[r²SCAN] Li6Pu2O7 (#2): dNN(Li–O) = 1.89 Å, dNN(Pu–O) = 2.13 Å
[r²SCAN] La6ZnIn (#139): dNN(La–In) = 3.33 Å, dNN(La–Zn) = 3.33 Å, nearest-neighbour spacing d(La–La) = 3.67 Å
[r2SCAN+rVV10] Gd2GeAt2 (R-3m): dNN(Gd–Ge) = 2.93 Å, dNN(Gd–At) = 3.26 Å
[r2SCAN+rVV10] C12H20N2OSi (#4): dNN(H–C) = 1.09 Å, nearest-neighbour spacing d(N–N) = 1.24 Å, dNN(C–O) = 1.40 Å, dNN(Si–O) = 1.66 Å
[r²SCAN] FeNi14Al (#38): dNN(Fe–Ni) = 2.46 Å, nearest-neighbour spacing d(Ni–Ni) = 2.46 Å, dNN(Ni–Al) = 2.47 Å
[r²SCAN] Co2S3 (#11): dNN(Co–S) = 2.19 Å
[r²SCAN] K2NaAlO3 (#67): dNN(Al–O) = 1.76 Å, dNN(Na–O) = 2.33 Å, dNN(K–O) = 2.71 Å
[r²SCAN] Y2Au15In2 (R-3m): nearest-neighbour spacing d(Au–Au) = 2.70 Å, dNN(Au–In) = 2.87 Å, dNN(Y–Au) = 3.10 Å
[r²SCAN] ordered In0.5Al0.5F2 (#140): dNN(Al–F) = 1.78 Å, dNN(In–F) = 2.90 Å
[r²SCAN] BaIr4Ge6 (#42): dNN(Ir–Ge) = 2.39 Å, dNN(Ba–Ge) = 3.22 Å
[r²SCAN] SrLa2Ni (C2/m): dNN(La–Ni) = 2.62 Å, nearest-neighbour spacing d(Sr–Sr) = 4.06 Å
[r2SCAN+U] MnSnO4 (#65): dNN(Mn–O) = 1.89 Å, dNN(Sn–O) = 2.02 Å
[r2SCAN+U] NaCuZr2F11 (P-1): dNN(Cu–F) = 1.91 Å, dNN(Zr–F) = 1.95 Å, dNN(Na–F) = 2.20 Å
[r2SCAN+U] In2CrPuO8 (#65): dNN(Cr–O) = 1.86 Å, dNN(Pu–O) = 2.03 Å, dNN(In–O) = 2.13 Å
[r²SCAN] Sm2Si2O7 (#2): dNN(Si–O) = 1.61 Å, dNN(Sm–O) = 2.23 Å
[r2SCAN+U] BaLa3Mn4O12 (Pmm2): dNN(Mn–O) = 1.96 Å, dNN(La–O) = 2.47 Å, dNN(Ba–O) = 2.63 Å
[r2SCAN+U] La5Mo4O16 (P1): dNN(Mo–O) = 1.87 Å, dNN(La–O) = 2.36 Å
[r2SCAN+U] NiPdAlF6 (#15): dNN(Al–F) = 1.79 Å, dNN(Ni–F) = 1.98 Å, dNN(Pd–F) = 2.28 Å
[r²SCAN] HfTaSn (#139): nearest-neighbour spacing d(Ta–Ta) = 2.87 Å, dNN(Hf–Sn) = 2.90 Å
[r²SCAN] Cd3O2 (#9): dNN(Cd–O) = 2.17 Å
[r²SCAN] Y2Ni3P4 (#115): dNN(Ni–P) = 2.23 Å, dNN(Y–Ni) = 2.91 Å
[r²SCAN] Ra2PtPuO6 (Fm-3m): dNN(Pt–O) = 2.04 Å, dNN(Pu–O) = 2.21 Å, dNN(Ra–O) = 3.01 Å
[r²SCAN] Rb3Pu(PO4)2 (#12): dNN(P–O) = 1.52 Å, dNN(Pu–O) = 2.35 Å, dNN(Rb–O) = 2.76 Å
[r2SCAN+U] BaCr(BO3)2 (P-1): dNN(B–O) = 1.36 Å, dNN(Cr–O) = 1.87 Å, dNN(Ba–O) = 2.74 Å
[r2SCAN+rVV10] CsCuAm2S4 (Cmcm): dNN(Cu–S) = 2.30 Å, dNN(Am–S) = 2.76 Å, dNN(Cs–S) = 3.36 Å
[r2SCAN+U] CaEu3V4O12 (Pm): dNN(V–O) = 1.87 Å, dNN(Ca–O) = 2.36 Å, dNN(Eu–O) = 2.39 Å
[r²SCAN] ZrMnSi2 (Pbam): nearest-neighbour spacing d(Si–Si) = 2.35 Å, dNN(Mn–Si) = 2.40 Å, dNN(Zr–Si) = 2.74 Å
[r²SCAN] NaCa3SbO6 (#167): dNN(Sb–O) = 1.99 Å, dNN(Ca–O) = 2.35 Å, dNN(Na–O) = 2.35 Å
[r²SCAN] Li5SbS4Cl2 (#38): dNN(Li–Cl) = 2.34 Å, dNN(Sb–S) = 2.34 Å
[r²SCAN] RbK2RhH6 (#225): dNN(Rh–H) = 1.66 Å, dNN(Rb–H) = 2.60 Å, dNN(K–H) = 3.05 Å
[r2SCAN+rVV10] Hg2GeSe (#31): dNN(Ge–Se) = 2.55 Å, dNN(Hg–Ge) = 2.86 Å, nearest-neighbour spacing d(Hg–Hg) = 2.94 Å
[r²SCAN] LiBiS2 (#166): dNN(Li–S) = 2.74 Å, dNN(Bi–S) = 2.83 Å